With HSE06 with spin–orbit coupling, we obtain for n-type carriers in BaMg2P2 (P-3m1, no. 164) a S (600 K, doping 1e+18 cm⁻³) of -611 μV/K, a S (600 K, doping 1e+19 cm⁻³) of -414 μV/K, a S (600 K, doping 1e+20 cm⁻³) of -223 μV/K and a S (600 K, doping 1e+21 cm⁻³) of -75 μV/K. Calculations on hole transport in SrAlSi5O2N7 (P1, no. 1) with r2SCAN with spin–orbit coupling yield a S (600 K, doping 1e+18 cm⁻³) of 692 μV/K, a S (600 K, doping 1e+19 cm⁻³) of 494 μV/K, a S (600 K, doping 1e+20 cm⁻³) of 299 μV/K and a S (600 K, doping 1e+21 cm⁻³) of 121 μV/K. Calculations on hole transport in MgHg3Te4 (P-43m, no. 215) with r2SCAN with spin–orbit coupling (remark: The undoped crystal's own electrons and holes change the coefficient by 10 μV/K or more up to 10¹⁸ per cm³ at 300 K, up to 10¹⁹ at 600 K and up to 10¹⁹ at 900 K, and the second set's often at heavier doping and lower temperature too. Those values, of which some even have their sign reversed, hang on the gap, and on giving electrons and holes the same relaxation time. r2SCAN usually makes a gap too narrow. HSE06 gives these bands a gap of 0.48 eV) yield a S (600 K, doping 1e+18 cm⁻³) of -66 μV/K, a S (600 K, doping 1e+19 cm⁻³) of 284 μV/K, a S (600 K, doping 1e+20 cm⁻³) of 177 μV/K and a S (600 K, doping 1e+21 cm⁻³) of 63 μV/K. Calculations on holes in AlPS4 (P-42c) with HSE06 with spin–orbit coupling yield a S (600 K, doping 1e+18 cm⁻³) of 682 μV/K, a S (600 K, doping 1e+19 cm⁻³) of 484 μV/K, a S (600 K, doping 1e+20 cm⁻³) of 292 μV/K and a S (600 K, doping 1e+21 cm⁻³) of 128 μV/K. Calculations on hole transport in YbPo (Fm-3m, no. 225) with r2SCAN with spin–orbit coupling (remark: The undoped crystal's own electrons and holes change the coefficient by 10 μV/K or more up to 10²¹ per cm³ at 300 K, up to 10²¹ at 600 K and up to 10²¹ at 900 K, and the second set's often at heavier doping and lower temperature too. Those values, of which some even have their sign reversed, hang on the overlap, and on giving electrons and holes the same relaxation time. r2SCAN can close a real gap. HSE06 gives these bands a gap of 0.45 eV; The holes are so heavy that they may hop rather than move in bands, which the calculation assumes) yield a S (600 K, doping 1e+18 cm⁻³) of -76 μV/K, a S (600 K, doping 1e+19 cm⁻³) of -76 μV/K, a S (600 K, doping 1e+20 cm⁻³) of -77 μV/K and a S (600 K, doping 1e+21 cm⁻³) of -86 μV/K. Calculations on n-type carriers in La3PdGa5O14 (P321, no. 150) with r2SCAN with spin–orbit coupling (remark: The electrons are so heavy that they may hop rather than move in bands, which the calculation assumes) yield a S (600 K, doping 1e+18 cm⁻³) of -793 μV/K, a S (600 K, doping 1e+19 cm⁻³) of -594 μV/K, a S (600 K, doping 1e+20 cm⁻³) of -395 μV/K and a S (600 K, doping 1e+21 cm⁻³) of -194 μV/K. Calculations on n-type carriers in BiAsTe3 (P2_1/m, no. 11) with r2SCAN with spin–orbit coupling (remark: The undoped crystal's own electrons and holes change the coefficient by 10 μV/K or more up to 10¹⁸ per cm³ at 300 K, up to 10¹⁹ at 600 K and up to 10²⁰ at 900 K, and the second set's often at heavier doping and lower temperature too. Those values hang on the gap, and on giving electrons and holes the same relaxation time. r2SCAN usually makes a gap too narrow. HSE06 gives these bands a gap of 0.40 eV) yield a S (600 K, doping 1e+18 cm⁻³) of -91 μV/K, a S (600 K, doping 1e+19 cm⁻³) of -201 μV/K, a S (600 K, doping 1e+20 cm⁻³) of -192 μV/K and a S (600 K, doping 1e+21 cm⁻³) of -47 μV/K. With HSE06 with spin–orbit coupling, we obtain for holes in AgBS2 (I-42d) a S (600 K, doping 1e+18 cm⁻³) of 763 μV/K, a S (600 K, doping 1e+19 cm⁻³) of 565 μV/K, a S (600 K, doping 1e+20 cm⁻³) of 369 μV/K and a S (600 K, doping 1e+21 cm⁻³) of 186 μV/K. With HSE06 with spin–orbit coupling, we obtain for holes in CdAlSbTe (R3m) a S (600 K, doping 1e+18 cm⁻³) of 503 μV/K, a S (600 K, doping 1e+19 cm⁻³) of 313 μV/K, a S (600 K, doping 1e+20 cm⁻³) of 161 μV/K and a S (600 K, doping 1e+21 cm⁻³) of 55 μV/K. With HSE06 with spin–orbit coupling, we obtain for n-type carriers in Rb2PtCl6 (Fm-3m, no. 225) a S (600 K, doping 1e+18 cm⁻³) of -630 μV/K, a S (600 K, doping 1e+19 cm⁻³) of -433 μV/K, a S (600 K, doping 1e+20 cm⁻³) of -240 μV/K and a S (600 K, doping 1e+21 cm⁻³) of -82 μV/K. With r2SCAN with spin–orbit coupling, we obtain for holes in Y3SbO3 (C2/m) (remark: The undoped crystal's own electrons and holes change the coefficient by 10 μV/K or more up to 10¹⁸ per cm³ at 600 K and up to 10¹⁹ at 900 K, and the second set's often at heavier doping and lower temperature too. Those values hang on the gap, and on giving electrons and holes the same relaxation time. r2SCAN usually makes a gap too narrow. HSE06 gives these bands a gap of 0.95 eV) a S (600 K, doping 1e+18 cm⁻³) of 582 μV/K, a S (600 K, doping 1e+19 cm⁻³) of 415 μV/K, a S (600 K, doping 1e+20 cm⁻³) of 222 μV/K and a S (600 K, doping 1e+21 cm⁻³) of 61 μV/K. With r2SCAN with spin–orbit coupling, we obtain for n-type carriers in Sr2YTaO6 (I4/m, no. 87) a S (600 K, doping 1e+18 cm⁻³) of -689 μV/K, a S (600 K, doping 1e+19 cm⁻³) of -492 μV/K, a S (600 K, doping 1e+20 cm⁻³) of -300 μV/K and a S (600 K, doping 1e+21 cm⁻³) of -126 μV/K. Calculations on holes in SrTeO4 (Pbcn) with HSE06 with spin–orbit coupling yield a S (600 K, doping 1e+18 cm⁻³) of 806 μV/K, a S (600 K, doping 1e+19 cm⁻³) of 607 μV/K, a S (600 K, doping 1e+20 cm⁻³) of 409 μV/K and a S (600 K, doping 1e+21 cm⁻³) of 216 μV/K. Calculations on hole transport in AgGa2AsSe2 (I-4m2, no. 119) with r2SCAN with spin–orbit coupling (remark: The undoped crystal's own electrons and holes change the coefficient by 10 μV/K or more up to 10¹⁹ per cm³ at 600 K and up to 10¹⁹ at 900 K, and the second set's often at heavier doping and lower temperature too. Those values, of which some even have their sign reversed, hang on the gap, and on giving electrons and holes the same relaxation time. r2SCAN usually makes a gap too narrow. HSE06 gives these bands a gap of 0.84 eV) yield a S (600 K, doping 1e+18 cm⁻³) of 84 μV/K, a S (600 K, doping 1e+19 cm⁻³) of 421 μV/K, a S (600 K, doping 1e+20 cm⁻³) of 252 μV/K and a S (600 K, doping 1e+21 cm⁻³) of 115 μV/K. With r2SCAN with spin–orbit coupling, we obtain for hole transport in Li2CaHfF8 (I-4, no. 82) (remark: The holes are so heavy that they may hop rather than move in bands, which the calculation assumes) a S (600 K, doping 1e+18 cm⁻³) of 880 μV/K, a S (600 K, doping 1e+19 cm⁻³) of 682 μV/K, a S (600 K, doping 1e+20 cm⁻³) of 483 μV/K and a S (600 K, doping 1e+21 cm⁻³) of 284 μV/K. Calculations on n-type carriers in V2O5 (Cmcm, no. 63) with HSE06 with spin–orbit coupling yield a S (600 K, doping 1e+18 cm⁻³) of -767 μV/K, a S (600 K, doping 1e+19 cm⁻³) of -568 μV/K, a S (600 K, doping 1e+20 cm⁻³) of -370 μV/K and a S (600 K, doping 1e+21 cm⁻³) of -176 μV/K. Calculations on n-type carriers in NH4Ge3O4(BO4) (P-1, no. 2) with r2SCAN with spin–orbit coupling yield a S (600 K, doping 1e+18 cm⁻³) of -494 μV/K, a S (600 K, doping 1e+19 cm⁻³) of -298 μV/K and a S (600 K, doping 1e+20 cm⁻³) of -125 μV/K. With r2SCAN with spin–orbit coupling, we obtain for electrons in Sr(ClO3)2 (Fdd2) a S (600 K, doping 1e+18 cm⁻³) of -742 μV/K, a S (600 K, doping 1e+19 cm⁻³) of -544 μV/K, a S (600 K, doping 1e+20 cm⁻³) of -346 μV/K and a S (600 K, doping 1e+21 cm⁻³) of -158 μV/K.